Computed values

formula  space group  functional  long-wavelength refractive index  electronic dielectric constant  RI at 589 nm  long-wavelength Δn  birefringence at 589 nm  Abbe coefficient
trigonal PbAc3Ga5O14  P321, no. 150  r2SCAN shifted to the HSE06 gap  1.91  3.65  1.95  0.023  0.023  33